Calculated properties

Formula, Space group, Method, Remark, Result
neodymium yttrium chromium nitride (NdYCrN₄), P2₁/m, DFT-r2SCAN, 4f levels left out, formation energy relative to the convex hull 40 meV atom⁻¹; ρ_calc 5.78 g/cc
barium aluminum oxide (Ba₃AlO), Pm3̄m, r2SCAN+rVV10, -, μ0M 0.054 T; spin polarisation P(EF) -39 %